DFT results

PBEsol predicts that Zn2PdPt3Si4 [C2] has a unit cell volume of 317.1 Å³, a number of formula units Z of 2 and a volume per atom of 15.86 Å³.

LDA gives La2BiTiO6 [Fm-3m] a conventional cell volume (Z = 4) of 563.1 Å³.

PET-OMat-S+D3(BJ) (machine-learned potential) gives GeP [#12] a unit cell volume (Z = 12) of 467.5 Å³.

PET-OMat-S (machine-learned potential) gives Nb2TaW6 [C2/m] a unit cell volume (18 atoms) of 301.8 Å³ and a volume per atom of 16.77 Å³.

r2SCAN gives Sc4Sb2N3 [P-3m1] a volume of the conventional unit cell (Z = 1) of 149.6 Å³.

r²SCAN+rVV10 gives AlCl6Cs2Li [#164] a conventional cell volume of 261.1 Å³ and a number of formula units Z of 1.

PBEsol predicts that Ga2SeSi [#122] has a unit cell volume (16 atoms) of 373.1 Å³ and a volume per atom of 23.32 Å³.

r2SCAN predicts that SrNi2Sb2 [I4/mmm] has a volume of the conventional unit cell of 212.7 Å³ and a number of formula units Z of 2.

PBEsol predicts that Hg6SeTe5 [#164] has a unit cell volume of 316.6 Å³ and a number of formula units Z of 1.

PET-OMat-S (machine-learned potential) predicts that BiPtTb [#216] has a cell volume of 309.0 Å³, a number of formula units Z of 4 and a volume per atom of 25.75 Å³.

PBEsol predicts that AlZnZr2 [#139] has a unit cell volume of 146.1 Å³ and a number of formula units Z of 2.

PET-MAD-S 1.6 (machine-learned potential) predicts that Ca2Mg3InZn8 [P-4m2] has a conventional cell volume of 265.4 Å³, a number of formula units Z of 1 and a volume per atom of 18.96 Å³.

r²SCAN+rVV10 gives ClCoSc [#164] a cell volume V (6 atoms) of 116.0 Å³.

r2SCAN gives AcCa2O6Ru [#4] a cell volume V (Z = 2) of 272.0 Å³.

r2SCAN predicts that Al6HfRu3Ti2 [#44] has a volume of the unit cell (24 atoms) of 354.0 Å³.

PET-OMat-S (machine-learned potential) gives BeHg3S4 [#215] a unit-cell volume (8 atoms) of 185.1 Å³ and a volume per atom of 23.14 Å³.

r2SCAN predicts that NaPb4Pd3Tl [#191] has a unit cell volume of 227.7 Å³, a number of atoms in the cell of 9 and a volume per atom of 25.30 Å³.

r2SCAN gives CeO8Sr6 [#225] a unit-cell volume (Z = 4) of 1086 Å³.

r²SCAN+rVV10 predicts that LaSbSe [#62] has a unit-cell volume of 343.6 Å³ and a number of atoms in the cell of 12.

SCAN predicts that ZrTe2 [Fd-3m] has a cell volume V of 1542 Å³ and a number of atoms in the cell of 48.

PBEsol predicts that WRh2 [Pnma] has a volume of the conventional unit cell of 169.3 Å³ and a number of formula units Z of 4.

r2SCAN predicts that CuGaInPt [#216] has a unit cell volume of 252.8 Å³ and a number of formula units Z of 4.

r2SCAN gives KRh2P2 [I4/mmm] a volume of the unit cell (10 atoms) of 199.9 Å³.

MACE-MPA-0+D3(BJ) (machine-learned potential) gives Ga2In3N6Sc [#156] a conventional cell volume of 168.1 Å³ and a number of atoms in the cell of 12.